First-principles data

We ran r2SCAN on monoclinic ZnInLaSe3 (P2_1/m) and found that its unit cell volume is 367.7 Å³, its number of formula units Z is 2 and its volume per atom is 30.64 Å³.
We ran WC on defect chalcopyrite Ga2CdS4 (I-4) and found that its volume of the unit cell is 313.0 Å³, its number of formula units Z is 2 and its volume per atom is 22.36 Å³.
When orthorhombic RbCuSb2Se4·H2O (Pnma) is calculated with r2SCAN, the volume of the unit cell is 976.8 Å³, the number of formula units Z is 4 and the volume per atom is 22.20 Å³.
We ran r²SCAN+rVV10 on Mg4Si2O7(OH)2·H2O (Cm) and found that its volume of the unit cell is 455.2 Å³, its number of formula units Z is 2 and its volume per atom is 11.38 Å³.